NaRe2O6 in P4/mmm / PBEsol / unit cell volume (Z = 1) 109.0 Å³ / volume per atom 12.11 Å³
distrontium cuprate in Immm / PET-MAD-S 1.6 (machine-learned potential) / unit cell volume 173.5 Å³ / number of formula units Z 2